r2SCAN meta-GGA predicts that the (110) face of monoclinic BeInSiN$_3$ in Cc (remark: may be polar) has a surface energy of 1.98 J m⁻².

HSE06 hybrid DFT gives a H$_{O}$ center in amorphous WO$_3$ (site-averaged, E$_F$ at the VBM, chemical potentials referenced to molecular H$_2$ and O$_2$) (remark: this method failed its lab check; a learned potential made the glass) a formation energy of the defect with charge +1 of 0.36 eV and a formation energy of the defect with charge 0 of 3.80 eV.

r2SCAN meta-GGA predicts that orthorhombic HfRhIrCu in Pmmm has a η of the EFG at Hf of 0.73, a zz component of the Rh electric-field-gradient tensor in its principal axis system of -7.00 ×10²¹ V/m² and a η of the EFG at Rh of 0.34.

r2SCAN meta-GGA gives tetragonal Na$_2$AsH in I4mm a K$_0$ of 21 GPa.

MS-PBEl gives Ga2AlB2As5 in Cm a ΔE$_f$ of -0.15 eV atom⁻¹.

r²SCAN+rVV10 predicts that monoclinic AgUCl$_6$ in C2/m has a second-order elastic constant C$_{11}$ of 40.9 GPa, a second-order elastic constant C$_{12}$ of 7.8 GPa, a second-order elastic constant C$_{13}$ of 22.6 GPa, a second-order elastic constant C$_{22}$ of 23.3 GPa, a second-order elastic constant C$_{23}$ of 6.8 GPa and a second-order elastic constant C$_{33}$ of 37.4 GPa.

r²SCAN+rVV10 gives monoclinic BaCaNi in C2/m a zz component of the Ba electric-field-gradient tensor in its principal axis system of -7.75 ×10²¹ V/m², a η of the EFG at Ba of 0.35, a Ba quadrupolar coupling constant C$_Q$ (absolute value) of 44.2 MHz, a Ba NQR frequency ν$_{NQR}$ (highest line) of 22.6 MHz, a zz component of the Ca electric-field-gradient tensor in its principal axis system of 2.10 ×10²¹ V/m² and a η of the EFG at Ca of 1.

r²SCAN+rVV10 gives Mn2Au3Sb3 in R3m a ΔE$_f$ of -0.10 eV atom⁻¹.

r2SCAN meta-GGA gives tetragonal ScTiIr$_2$ in P4/mmm an absorptive part of the interband relative permittivity at 0.5 eV of 13, an absorptive part of the interband relative permittivity at 0.75 eV of 17, an absorptive part of the interband relative permittivity at 1 eV of 17, an absorptive part of the interband relative permittivity at 1.25 eV of 20, an absorptive part of the interband relative permittivity at 1.5 eV of 23 and an absorptive part of the interband relative permittivity at 2 eV of 28.

r2SCAN meta-GGA gives orthorhombic ScCoGa$_2$ in Pnma a Re(ε) at 633 nm of 3.7 and an ε$_2$ at 633 nm of 22.

r2SCAN meta-GGA predicts that monoclinic Ba$_3$Cu$_4$Si$_2$ in C2/m (remark: metallic, and in good metals electrons carry most of the heat) has a Pugh's ratio B/G of 2.37, a longitudinal elastic wave velocity (v$_l$) of 3.56 km s⁻¹, a transverse elastic wave velocity v$_t$ of 1.85 km s⁻¹, an average elastic wave velocity v$_m$ of 2.07 km s⁻¹, a Θ$_D$ of 213 K and a κ$_{min}$ of 0.48 W m-1 K-1.

rev-vdW-DF2 predicts that tetragonal Hf$_3$Te$_2$ in I4/mmm has an interlayer sliding barrier of 8.15 meV Å⁻² and an interlayer sliding barrier (at the harder gap if there are two) of 8.15 meV Å⁻².